Within GGA-PBEsol, tetragonal Al2Ir2MnRhZr2 (P-4m2) is found to have a volume of the unit cell (8 atoms) of 120.1 Å³ and a volume per atom of 15.02 Å³.

tetragonal NbRu2Ti (P4/mmm) was studied in PET-OMat-S (machine-learned potential), where its unit cell volume (4 atoms) equals 61.26 Å³ and its volume per atom equals 15.32 Å³.

cubic Cs3HO4S (P-43m) was studied in HSE06, where its volume of the conventional unit cell (9 atoms) equals 217.4 Å³ and its volume per atom equals 24.15 Å³.

L12 PdPt3 was studied in GGA-PBEsol, where its unit cell volume equals 59.45 Å³, its number of formula units Z equals 1 and its volume per atom equals 14.86 Å³.

Within r²SCAN, tetragonal AlFe2 (I4/mmm) is found to have a cell volume (6 atoms) of 74.45 Å³.

trigonal AuPdSb2 (P-3m1) was studied in vdW-DF2, where its volume of the conventional unit cell equals 102.7 Å³, its number of formula units Z equals 1 and its volume per atom equals 25.68 Å³.

Within HSE06, monoclinic As3CuGeSi (Cc) is found to have a unit-cell volume (24 atoms) of 512.2 Å³.

Within r²SCAN, monoclinic ordered Hf2Zr0.5Ti0.5N2O3 (Cm) is found to have a volume of the unit cell of 433.0 Å³ and a number of atoms in the cell of 32.

Within MACE-MPA-0 (machine-learned potential), orthorhombic Ge2Si (C2221) is found to have a cell volume of 491.1 Å³, a number of formula units Z of 8 and a volume per atom of 20.46 Å³.

Mn3Co3Si2 (P-4m2) was studied in PET-OMat-S (machine-learned potential), where its cell volume V (Z = 1) equals 90.65 Å³ and its volume per atom equals 11.33 Å³.

Within LDA, In2GeS (I-42d) is found to have a cell volume V (16 atoms) of 426.7 Å³.

Within r²SCAN+rVV10, monoclinic Fr2S8U3 (C2/m) is found to have a unit-cell volume of 903.0 Å³ and a number of formula units Z of 2.

Within Stillinger-Weber (force field), cubic ordered Zn0.75Cd0.25S (P-43m) is found to have a volume of the unit cell (8 atoms) of 168.6 Å³ and a volume per atom of 21.08 Å³.

Within r²SCAN, MnCo4Pb6 (Cm) is found to have a volume of the unit cell of 469.3 Å³ and a number of formula units Z of 2.

Within PET-OMat-S (machine-learned potential), monoclinic Ga3N4Y (Pm) is found to have a cell volume V of 106.5 Å³, a number of formula units Z of 1 and a volume per atom of 13.31 Å³.

Within GGA-PBEsol, Heusler Co2SnTi (Fm-3m) is found to have a unit-cell volume of 216.8 Å³, a number of formula units Z of 4 and a volume per atom of 13.55 Å³.